copper scandium niobium oxide CuSc4Nb5O20 [#13]
functional: r²SCAN
cell volume V: 685.2 Å³
number of atoms in the cell: 60

intermetallic CoCu7 [#225]
functional: rVV10
remark: not the ground state
cell volume V: 386.1 Å³
number of formula units Z: 4

tin hafnium oxide SnHfO4 [#216]
functional: GGA-PBEsol
cell volume V (Z = 4): 704.4 Å³

indium aluminum phosphide In2AlP3 [#119]
functional: r²SCAN
cell volume V (Z = 2): 286.3 Å³
volume per atom: 23.86 Å³

yttrium indium tantalum oxide Y2InTaO7 [#40]
functional: r²SCAN
cell volume V (Z = 4): 568.5 Å³

silver ditungstate (Ag2W2O7) [#227]
functional: r²SCAN
cell volume V: 1097 Å³
number of atoms in the cell: 88

strontium palladium copper arsenide Sr2PdCuAs4 [#38]
functional: r²SCAN
cell volume V (Z = 2): 346.1 Å³

ScRe2 [Fd-3m]
functional: r²SCAN
cell volume V (24 atoms): 412.1 Å³
volume per atom: 17.17 Å³

ordered Sn0.25Si0.75 [#160]
functional: GGA-PBE
cell volume V (hexagonal axes, 12 atoms): 288.0 Å³

Na13C6H6Cl13 [#66]
functional: r²SCAN
cell volume V (152 atoms): 2578 Å³

Hf3Ti3C4 [P3m1]
functional: r²SCAN
cell volume V (10 atoms): 138.6 Å³

Cd3ZnSe4 [P3m1]
functional: Stillinger-Weber (force field)
cell volume V: 210.6 Å³
number of formula units Z: 1

barium aluminum iodide BaAl2I8 [#118]
functional: r²SCAN
cell volume V: 1177 Å³
number of formula units Z: 2

Sc4Sb3Se [#221]
functional: PET-OMAD-S (machine-learned potential)
cell volume V: 186.8 Å³
number of formula units Z: 1

Cu2ZnGe5P8 [C2]
functional: r2SCAN+rVV10
cell volume V (32 atoms): 612.2 Å³

intermetallic YVCo3 [#187]
functional: r²SCAN
cell volume V: 354.8 Å³
number of atoms in the cell: 25

ordered GaP0.25As0.75 [#156]
functional: GFN1-xTB (tight binding)
cell volume V (8 atoms): 188.7 Å³

HfBaGe2Cl [#9]
functional: r²SCAN
cell volume V: 530.6 Å³
number of atoms in the cell: 20
volume per atom: 26.53 Å³

BaTi2SnO6 [Fm-3m]
functional: SevenNet-0 (machine-learned potential)
cell volume V: 509.0 Å³
number of atoms in the cell: 40

platinum nickel silicide PtNi4Si10 [#71]
functional: PET-OMat-S (machine-learned potential)
cell volume V (Z = 2): 418.3 Å³

intermetallic TaMoRu3Co3 [#99]
functional: HSE
cell volume V (8 atoms): 101.9 Å³

Ag4Cu [I4/mmm]
functional: BEEF-vdW
cell volume V (Z = 2): 173.6 Å³

lithium silver fluoride LiAg2F6 [#7]
functional: r²SCAN
cell volume V: 236.5 Å³
number of formula units Z: 2

SbNOF6 [#2]
functional: r2SCAN+rVV10
cell volume V (Z = 2): 240.3 Å³

ScBrI2 [Cm]
functional: HSE06+D3(BJ)
cell volume V (8 atoms): 319.8 Å³
volume per atom: 39.98 Å³

KCs2OI [#123]
functional: TM
cell volume V (Z = 1): 182.7 Å³
volume per atom: 36.54 Å³

intermetallic ZrAg5Ga [#123]
functional: GGA-PBEsol
cell volume V: 128.9 Å³
number of formula units Z: 1

OsBr2F2 [#65]
functional: r2SCAN+rVV10
cell volume V (Z = 2): 196.2 Å³
volume per atom: 19.62 Å³

intermetallic BaZrSn [#129]
functional: r2SCAN+rVV10
cell volume V: 198.7 Å³
number of atoms in the cell: 6

monoclinic nickel diphosphide
functional: r²SCAN
cell volume V (Z = 4): 176.9 Å³

NbHfSrNaO6 [#216]
functional: SevenNet-l3i5+D3(BJ) (machine-learned potential)
cell volume V (40 atoms): 534.7 Å³
volume per atom: 13.37 Å³

La2Ba2O2Se3 [#12]
functional: LDA
cell volume V (Z = 2): 467.5 Å³
volume per atom: 25.97 Å³